Simulation summary

When N4Si2W in P6_3/mmc, #194 is calculated with DFT (PBE), the net magnetic moment is 0.00 μB per formula unit.